Task: estimate the WC result for tetragonal Sc5MnPd4 [P4/mmm] (no spin) (remark: doubtful: it includes the strain energy of another functional's geometry).
Answer: total energy relative to the ferromagnetically initialized calculation 69.61 meV per Mn atom